DFT results

Crystal	Space group	System	Functional	Result
InSb3STe5	Pm	on the lattice of BiSb3STe5	HISS	computed minimum direct band gap 0.993 eV
ScAu4Al3	R-3m	-	DFT-r2SCAN	unscreened free-electron (Drude) plasma energy 5.80 eV; unscreened plasma energy (minimum over polarisation directions) 5.64 eV; energy of the lowest plasmon mode 12.65 eV; Q_LSP (−ε′/ε″) at 633 nm 0.41; absorptance averaged over the solar spectrum in the opaque limit 31 %; daylight transmission at 10 nm thickness 22 %
Sc2Ti4Sn3N3	C2/c	-	DFT-r2SCAN	3d orbital population per Sc atom (occupied states) 1.8; occupied Sc 3d band centre relative to E_F -2.99 eV; 3d orbital population per Ti atom (occupied states) 2.8; occupied Ti 3d band centre relative to E_F -2.60 eV; 5s orbital population per Sn atom (occupied states) 1.4; occupied Sn 5s band centre relative to E_F -7.91 eV
K3SrPu2O9	Cm	-	DFT-r2SCAN	total magnetic moment per atom 0.07 μ_B/atom